crystal  symmetry  functional  result
Bi3NiO6  P31c  PBE+U  unit cell volume (20 atoms) 327.0 Å³; volume per atom 16.35 Å³
thallium bismuth selenide  R-3m  r²SCAN+rVV10  volume of the conventional unit cell (hexagonal axes) 354.6 Å³; number of formula units Z 3; volume per atom 29.55 Å³
Lu2FeO4  I4/mmm  PBEsol  cell volume V 157.8 Å³; number of formula units Z 2
SiBiTe3  P-31m  HSE06+D3(BJ)  conventional cell volume 309.2 Å³; number of atoms in the cell 10